Computed values

1. cubic Sr$_3$AsCl$_3$ in #221: r2SCAN+rVV10 shifted to the HSE06 gap direct contribution to the absorption coefficient at 589 nm 0.00 per μm, photovoltaic efficiency limit of a 0.5 μm film from direct optical transitions 13.9 %
2. tetragonal TiTaIn$_2$(1 1 0) surface in #123, 6.2 Å film: r2SCAN-L (remark: doubtful: it includes the strain energy of another functional's geometry) specific surface energy 1.33 J/m²
3. SrNb2O4 in Pbcm: HSE06 computed band-gap energy 1.95 eV
4. tetragonal Ca$_2$Ni$_3$IrP$_4$ in #115: r²SCAN volume scaling exponent of the magnetic moment 1.61
5. C16H6O8Pb2 in C2/m, O vacancy, site 8j at 0.12 0.13 0.33: DD-RSH-CAM ε(2+/+) − E$_v$ 0.92 eV, E$_c$ − ε(2+/+) 3.24 eV, ε(+/0) − E$_v$ 1.79 eV, donor ionization energy (+/0) 2.37 eV, acceptor ionization energy (0/-) 3.57 eV, E$_c$ − ε(0/-) 0.59 eV
6. orthorhombic Mn$_4$GaC$_2$ in #63: r²SCAN EFG V$_{zz}$ (Ga) 3.05 ×10²¹ V/m², Ga-site field-gradient asymmetry parameter 0.53, Ga quadrupolar coupling magnitude 12.6 MHz, frequency of the uppermost Ga NQR line 6.59 MHz, EFG V$_{zz}$ (C) -0.64 ×10²¹ V/m², C-site field-gradient asymmetry parameter 0.87
7. rhombohedral CuIn$_2$SbO$_6$ in #146, 121Sb Mössbauer parameters: r²SCAN antimony isomer shift referenced to InSb 6.95 mm/s, nuclear quadrupole coupling constant of antimony -1.18 mm/s, EFG V$_{zz}$ (Sb) 2.70 ×10²¹ V/m², Sb-site field-gradient asymmetry parameter 0.00
8. monoclinic Sr$_6$Pd$_5$O$_{15}$ in #5, O monovacancy, site 4c at 0.14 0.85 0.85: r2SCAN with HSE06 band edges number of unpaired electrons in the +2 charge state 0.00, number of unpaired electrons in the +1 charge state 1, number of unpaired electrons in the 0 charge state 0.00, number of unpaired electrons in the -1 charge state 1, number of unpaired electrons in the -2 charge state 0.00